DFT results

a monoclinic ZnAs2(010)/rhombohedral RbDyS2(10-14) stack was studied in r2SCAN+rVV10 with HSE06 band edges (remark: 4f levels left out), where its valence-band edge of ZnAs2 above that of RbDyS2 equals 0.00 eV and its conduction-band edge of ZnAs2 above that of RbDyS2 equals -2.26 eV.